Ba2HOI (#156)
functional: r2SCAN+rVV10
cell volume: 140.4 Å³
number of atoms in the cell: 5
volume per atom: 28.08 Å³

AgTa2Te4 (#6)
functional: r2SCAN
cell volume (Z = 1): 183.9 Å³

Ni6Si2B (#189)
functional: r2SCAN
cell volume: 90.00 Å³
number of formula units Z: 1
volume per atom: 10.00 Å³

Sr2CoO2Cl2 (#139)
functional: r2SCAN
cell volume (14 atoms): 248.3 Å³

Ag (Fm-3m)
functional: r2SCAN
cell volume (4 atoms): 69.23 Å³

MgPb4Se5 (#166)
functional: PBEsol
cell volume (hexagonal axes): 803.9 Å³
number of atoms in the cell: 30
volume per atom: 26.80 Å³

Ti2AlC (R-3m)
functional: LDA
cell volume (hexagonal axes): 160.2 Å³
number of formula units Z: 3

Ru3Co3Ni (#107)
functional: MACE-MPA-0 (machine-learned potential)
cell volume: 172.6 Å³
number of atoms in the cell: 14

Cu2SiO4 (#132)
functional: r2SCAN+U
cell volume (14 atoms): 155.0 Å³

La2ZnSnO6 (#123)
functional: SevenNet-l3i5 (machine-learned potential)
cell volume (Z = 1): 132.9 Å³

RbZn2PPo (#107)
functional: r2SCAN
cell volume (10 atoms): 270.1 Å³

Tl3AcU2Te6 (C2/m)
functional: r2SCAN+rVV10
cell volume (Z = 2): 889.0 Å³

RbBrCl2 (P63/mmc)
functional: PET-MAD-S 1.6 (machine-learned potential)
cell volume (Z = 2): 361.0 Å³

CdSiAs2 (#40)
functional: MACE-MPA-0 (machine-learned potential)
cell volume (Z = 8): 817.3 Å³

BaInP (#62)
functional: SevenNet-0 (machine-learned potential)
cell volume: 379.0 Å³
number of atoms in the cell: 12

ZnAlBO4 (#62)
functional: r2SCANh
cell volume: 243.9 Å³
number of atoms in the cell: 28

Hf2SnNbO8 (Cmm2)
functional: r2SCAN
cell volume: 296.5 Å³
number of atoms in the cell: 24
volume per atom: 12.36 Å³

Ti2VSe3Te3 (#156)
functional: PBE+D3(BJ)
cell volume: 202.5 Å³
number of atoms in the cell: 9
volume per atom: 22.50 Å³

Be2PbZnTe4 (P3m1)
functional: PBEsol+U
cell volume (8 atoms): 225.2 Å³
volume per atom: 28.15 Å³

B2 FeCo (Pm-3m)
functional: r2SCAN+rVV10
cell volume: 22.64 Å³
number of formula units Z: 1
volume per atom: 11.32 Å³

Ga2SiSe (#122)
functional: HSE06
cell volume: 370.3 Å³
number of atoms in the cell: 16
volume per atom: 23.15 Å³

WAg (Pm-3m)
functional: r2SCAN
cell volume: 32.69 Å³
number of formula units Z: 1

HfZr3S2Se6 (Pm)
functional: PBE+D3(BJ)
cell volume: 284.7 Å³
number of formula units Z: 1

TiWB2 (#26)
functional: PET-OMAD-S (machine-learned potential)
cell volume (8 atoms): 81.19 Å³
volume per atom: 10.15 Å³